## titanium tantalum silicide (TiTaSi<sub>2</sub>) (Immm)
rev-vdW-DF2 results
unit-cell volume (8 atoms): 122.2 Å³

## HfGeTi2O8 (P2)
CHGNet 0.3.0+D3(BJ) (machine-learned potential) results
unit-cell volume (12 atoms): 143.0 Å³

## HgZn<sub>2</sub>Al<sub>2</sub> intermetallic (Immm)
r2SCAN+rVV10 results
unit-cell volume: 166.1 Å³
number of formula units Z: 2

## gallium arsenate (C222<sub>1</sub>)
r2SCANh results
unit-cell volume (Z = 4): 356.9 Å³
volume per atom: 14.87 Å³

## boron arsenide (P6<sub>3</sub>/mmc)
LDA results
unit-cell volume: 70.27 Å³
number of formula units Z: 2

## B<sub>3</sub>Al<sub>5</sub>Sb<sub>7</sub>As (R3m)
r2SCAN results
unit-cell volume (hexagonal axes): 1174 Å³
number of atoms in the cell: 48

## Co2B (I4/mcm)
SevenNet-0 (machine-learned potential) results
unit-cell volume (Z = 4): 104.2 Å³

## sodium lanthanum lead oxide (NaLaPb<sub>2</sub>O<sub>6</sub>) (P4/mmm)
r2SCAN results
unit-cell volume (Z = 1): 149.2 Å³

## IrO3 (R-3c)
r2SCAN results
unit-cell volume (hexagonal axes, Z = 6): 255.4 Å³

## Laves phase RbBi<sub>2</sub>
LDA results
unit-cell volume: 846.9 Å³
number of atoms in the cell: 24

## Zr<sub>5</sub>Al<sub>3</sub> intermetallic (I4/mcm)
PBE results
unit-cell volume (Z = 4): 662.1 Å³

## hafnium tin selenide (HfSn<sub>2</sub>Se<sub>6</sub>) (C2/m)
MACE-MPA-0+D3(BJ) (machine-learned potential) results
unit-cell volume (18 atoms): 456.1 Å³